* Ta6O19Te2 (space group #176), interstitial Te (Te_{i}), growth conditions giving the lowest defect formation energy: r2SCAN+rVV10 with HSE06 band edges (remark: further charges may be stable) ΔEf(q = -2) with the Fermi energy at the VBM 8.54 eV
* B2CS (space group #122), C-on-S antisite (CS), growth conditions giving the lowest defect formation energy: r2SCAN with HSE06 band edges ΔEf(q = -2) with the Fermi energy at the VBM 3.92 eV